Calculated properties

Task: estimate the r2SCAN result for ScHfGa$_{3}$ [No. 63].
Answer: states at the Fermi level 0.40 per eV per atom

Q: What does r2SCAN give for HgPtO$_{2}$ [No. 166]?
A: The states at the Fermi level is 0.35 per eV per atom.